Task: estimate the r2SCAN+rVV10 result for C2/m TiO(001) on Pmmn TaNi3(010).
Answer: interfacial work of separation 3.74 J/m2, minimum interfacial distance 2.04 Å and CPD -1.93 eV

Task: estimate the CHGNet 0.3.0 (machine-learned potential) result for rhombohedral yttrium indium gallium nitride Y₂In₂GaN₅ in R-3m, No. 166 ((10-10) in-plane biaxial strain of -2.25%).
Answer: wavenumber of the lowest-lying optical phonon at the Brillouin zone centre (negative if imaginary) -119.9 cm⁻¹

Q: What does r²SCAN give for orthorhombic ordered LiI₀.₂₅Cl₀.₇₅ in Pmn2₁, No. 31?
A: The electron effective mass along the c axis is 0.46 m0, the me* along b is 0.48 m0 and the electron effective mass me* along the a direction is 0.50 m0.

Task: estimate the r²SCAN result for amorphous Ta–Ti–Zr (69 at.% Ta, 21 at.% Ti and 10 at.% Zr) (remark: a learned potential made the glass).
Answer: mass density (ρ) 12.757 g cm⁻³, mean coordination number (MCN) 12.64, mean bond length ⟨d⟩ 2.997 Å and formation energy 0.167 eV per atom

Task: estimate the r²SCAN result for monoclinic uranium nitride U₃N₅ in C2/c, No. 15.
Answer: calculated density 11.45 g cm⁻³, energy relative to competing phases 18 meV/atom, cohesion energy 6.69 eV per atom and density of states at the Fermi level 0.17 per eV per atom

Q: What does r²SCAN give for tetragonal manganese silver gold sulfide MnAg₂AuS₄ in I-42m, No. 121?
A: The wavenumber of the lowest-lying optical phonon at the Brillouin zone centre (negative if imaginary) is -44.24 cm⁻¹.

Q: What does r²SCAN give for orthorhombic Li₃GaSiO₅ in Pna2₁, No. 33 (600 K)?
A: The 100 × F_cubic/F_harmonic at classical thermal displacements is 23, the percentage share of four-phonon interactions in the scattering of heat-conducting phonons is 8 and the Wigner coherence term as a percentage of total κL is 14.

Task: estimate the r²SCAN result for VNiIrGa in I-4m2.
Answer: density of electronic states at εF 0.29 per eV per atom